[r²SCAN] YSbTe4 [P4mm, #99]: current spin polarisation (positive for majority spin) = 0.00 %, minimum plasma frequency over all directions = 0.14 eV, maximum plasma frequency over all directions = 6.22 eV, product of bulk resistivity and electron mean free path = 26.1 10⁻¹⁶ Ω m², ρλ figure of merit along the optimum axis = 17.4 10⁻¹⁶ Ω m², √⟨v_F²⟩ = 12.71 10⁵ m/s
[r²SCAN] Y4Co3Cu [Pmm2, #25]: current spin polarisation (positive for majority spin) = 0.00 %, minimum plasma frequency over all directions = 1.43 eV, maximum plasma frequency over all directions = 1.76 eV, product of bulk resistivity and electron mean free path = 42.1 10⁻¹⁶ Ω m², ρλ figure of merit along the optimum axis = 37.1 10⁻¹⁶ Ω m², highest ρλ among the transport axes = 50.5 10⁻¹⁶ Ω m²
[r²SCAN] NaSn2As2 [R-3m]: current spin polarisation (positive for majority spin) = 0.00 %, minimum plasma frequency over all directions = 1.93 eV, maximum plasma frequency over all directions = 2.99 eV, product of bulk resistivity and electron mean free path = 34.7 10⁻¹⁶ Ω m², ρλ figure of merit along the optimum axis = 29.1 10⁻¹⁶ Ω m², highest ρλ among the transport axes = 56.0 10⁻¹⁶ Ω m²